| Formula | Symmetry | Theory | Mean width of the phonons, as a share of their frequency, at 300 K by the Boltzmann equation in r2SCAN [%] |
|---|---|---|---|
| Ba3V2O8 | R-3m | Boltzmann equation in r2SCAN | 8.30 |